First-principles data

compound, space group, theory, real part ε1 of the complex permittivity for 633 nm light, ε2 at 633 nm
BaCu2Au3, P6/mmm, DFT (r2SCAN), -7.1, 7.5
YCoP, P63/mmc, DFT (r2SCAN), -5.1, 11
YScMgAg, F-43m, DFT (r2SCAN), -0.79, 8.6
Ba2Au3ZnBi4, P-4m2, r2SCAN+rVV10, 0.90, 18
Pd5Au2Ga, I4/mmm, DFT (r2SCAN), -12, 20
Ta7Mo, Pmmm, DFT (r2SCAN), -2.3, 12
PrAgPb, P63mc, DFT (r2SCAN), 2.7, 27
Mg2NiIr, Fm-3m, DFT (r2SCAN), -11, 15
CaMg3Rh, P21/m, DFT (r2SCAN), -11, 10
Sc2PdCuGa4, Amm2, DFT (r2SCAN), 0.60, 25
Ba6RhAu, C2/m, r2SCAN+rVV10, -4.0, 10
Pu3CSb, Pm-3m, DFT (r2SCAN), 7.0, 17
Y6Pt2Sn, Immm, DFT (r2SCAN), -2.6, 16
Y2Pd9In, P4/mmm, DFT (r2SCAN), 9.6, 23
Rh2AgB, P-3m1, DFT (r2SCAN), -6.9, 13
V2CoNi, P4/mmm, DFT (r2SCAN), -0.30, 31
LaMg3Co, P21/m, DFT (r2SCAN), -8.1, 24
Ti2VCo3, P4/mmm, DFT (r2SCAN), 14, 21
GeTe, R-3m, r2SCAN+rVV10, 21, 15
Co2Ga3, P-3m1, DFT (r2SCAN), 0.83, 10
Ca3Ir2C, C2/c, DFT (r2SCAN), 1.8, 9.1
Sn4AsTe7, P-3m1, r2SCAN+rVV10, 3.8, 35
CaPdBi2, Cmcm, r2SCAN+rVV10, -1.6, 15
Mg2NiPt, I4/mmm, DFT (r2SCAN), -8.6, 15
Hf5Sn3S, P63/mcm, DFT (r2SCAN), 6.9, 20
Ba3AlSn2O9, P-3m1, DFT (r2SCAN), 2.7, 0.16
In2TeSe, I41/amd, r2SCAN+rVV10, 4.9, 2.2
YPd4Sn6, I-42m, DFT (r2SCAN), 1.1, 20
ilmenite AgBiO3, -, DFT (r2SCAN), 4.1, 5.1
Ba2SrMg2In2, R-3m, DFT (r2SCAN), -5.8, 18
Sc4GaS2, Cmcm, DFT (r2SCAN), 1.4, 17
Ca2Rh2AsP, Pmc21, DFT (r2SCAN), 6.4, 14